With r2SCAN+rVV10, we obtain for Au₃In₂₀Se₃₂Ti (space group Fmm2) a shear modulus of elasticity of 14 GPa and a Young modulus of 36 GPa.

Calculations on N₃₆NaSi₁₈Ti₂W₇ (space group P6̄m2) with DFT (r2SCAN) yield a shear modulus of elasticity of 50 GPa and a Young modulus of 126 GPa.

With DFT (r2SCAN), we obtain for HfPt2Zn3 (space group P6/mmm) a shear modulus of elasticity of 65.7 GPa, a Young modulus of 175 GPa, a ν of 0.33, a ρ of 13.4 g/cm3, a B of 172 GPa and a universal anisotropy index (5G_V/GR + KV/KR − 6) of 0.26.

Calculations on BiKSr (space group Pnma) with r2SCAN+rVV10 yield a shear modulus of elasticity of 10.2 GPa, a Young modulus of 26.0 GPa, a ν of 0.28, a ρ of 4.53 g/cm3, a B of 18.3 GPa and a universal anisotropy index (5G_V/GR + KV/KR − 6) of 0.66.

With DFT (r2SCAN), we obtain for Ag₂Ca₃Sn (space group P3̄m1) a shear modulus of elasticity of 25.0 GPa, a Young modulus of 62.7 GPa, a ν of 0.25, a ρ of 4.84 g/cm3, a B of 42.3 GPa and a universal anisotropy index (5G_V/GR + KV/KR − 6) of 0.40.

With DFT (r2SCAN), we obtain for Al₄AuCa₂Pt (space group Amm2) a shear modulus of elasticity of 45.1 GPa, a Young modulus of 110 GPa, a ν of 0.22, a ρ of 5.99 g/cm3, a B of 60.5 GPa and a universal anisotropy index (5G_V/GR + KV/KR − 6) of 0.74.

Calculations on LaMg11Zn (space group C2/m) with DFT (r2SCAN) yield a shear modulus of elasticity of 32.0 GPa, a Young modulus of 76.8 GPa, a ν of 0.20, a ρ of 2.60 g/cm3, a B of 42.4 GPa and a universal anisotropy index (5G_V/GR + KV/KR − 6) of 0.17.

Calculations on AgLaNb₂O₇ (space group I4̄m2) with DFT (r2SCAN) yield a shear modulus of elasticity of 30.4 GPa, a Young modulus of 83.4 GPa, a ν of 0.37, a ρ of 5.58 g/cm3, a B of 104 GPa and a universal anisotropy index (5G_V/GR + KV/KR − 6) of 11.

Calculations on AlCu₂InS₄ (space group I4̄) with DFT (r2SCAN) yield a shear modulus of elasticity of 31.6 GPa, a Young modulus of 83.8 GPa, a ν of 0.33, a ρ of 4.18 g/cm3, a B of 80.2 GPa and a universal anisotropy index (5G_V/GR + KV/KR − 6) of 0.85.

Calculations on VW2Co (space group P4/mmm) with DFT (PBEsol) yield a shear modulus of elasticity of 82 GPa and a Young modulus of 222 GPa.

With DFT (r2SCAN), we obtain for Ge₂O₆Sn (space group C2/c) a shear modulus of elasticity of 50.3 GPa, a Young modulus of 124 GPa, a ν of 0.23, a ρ of 5.00 g/cm3, a B of 76.9 GPa and a universal anisotropy index (5G_V/GR + KV/KR − 6) of 0.29.

With DFT (r2SCAN), we obtain for AgBaCu (space group P6̄m2) a shear modulus of elasticity of 18.0 GPa, a Young modulus of 46.9 GPa, a ν of 0.31, a ρ of 6.26 g/cm3, a B of 39.2 GPa and a universal anisotropy index (5G_V/GR + KV/KR − 6) of 0.17.

With DFT (r2SCAN), we obtain for In₅Se₈ (space group F4̄3m) a shear modulus of elasticity of 8 GPa and a Young modulus of 24 GPa.

With r2SCAN+rVV10, we obtain for SrSnS2 (space group P21/c) a shear modulus of elasticity of 20.4 GPa, a Young modulus of 51.9 GPa, a ν of 0.27, a ρ of 4.32 g/cm3, a B of 36.9 GPa and a universal anisotropy index (5G_V/GR + KV/KR − 6) of 1.8.

Calculations on CoAl4 (space group Cmmm) with DFT (r2SCAN) yield a shear modulus of elasticity of 74.8 GPa, a Young modulus of 185 GPa, a ν of 0.24, a ρ of 3.71 g/cm3, a B of 118 GPa and a universal anisotropy index (5G_V/GR + KV/KR − 6) of 0.27.

With DFT (r2SCAN), we obtain for SbSc₂Se (space group Pmmn) a shear modulus of elasticity of 48 GPa and a Young modulus of 118 GPa.

With DFT (r2SCAN), we obtain for CuORb (space group I4/mmm) a shear modulus of elasticity of 12.3 GPa, a Young modulus of 32.6 GPa, a ν of 0.32, a ρ of 4.19 g/cm3, a B of 30.8 GPa and a universal anisotropy index (5G_V/GR + KV/KR − 6) of 1.2.

Calculations on Al₄Cu₃LaO₁₂ (space group Im3̄) with DFT (r2SCAN) yield a shear modulus of elasticity of 146 GPa and a Young modulus of 361 GPa.

Calculations on Ni3Ga2GeO8 (space group P213) with r2SCAN+U yield a shear modulus of elasticity of 90 GPa and a Young modulus of 235 GPa.

With r2SCAN+rVV10, we obtain for H₃ISr₂ (space group P3̄m1) a shear modulus of elasticity of 24 GPa and a Young modulus of 59 GPa.

Calculations on bcc Ta (without spin polarization) with DFT (r2SCAN) yield a shear modulus of elasticity of 66.4 GPa and a Young modulus of 180 GPa. When Ta (Im-3m) is measured, the Young's modulus is 186 GPa (bulk). When Ta (bcc, Im-3m) is measured, the shear modulus is 69.2 GPa.

With DFT (r2SCAN), we obtain for Ag₂HfPd₅ (space group I4/mmm) a shear modulus of elasticity of 58.2 GPa, a Young modulus of 156 GPa, a ν of 0.34, a ρ of 12.1 g/cm3, a B of 158 GPa and a universal anisotropy index (5G_V/GR + KV/KR − 6) of 0.71.

With DFT (r2SCAN), we obtain for AuMn₄N₂Ni (space group P6̄m2) a shear modulus of elasticity of 73.6 GPa, a Young modulus of 188 GPa, a ν of 0.28, a ρ of 8.81 g/cm3, a B of 143 GPa and a universal anisotropy index (5G_V/GR + KV/KR − 6) of 0.01.

With DFT (r2SCAN), we obtain for Ba₃Mn₂S₇ (space group I4/mmm) a shear modulus of elasticity of 23.4 GPa, a Young modulus of 61.5 GPa, a ν of 0.31, a ρ of 4.36 g/cm3, a B of 55.3 GPa and a universal anisotropy index (5G_V/GR + KV/KR − 6) of 0.24.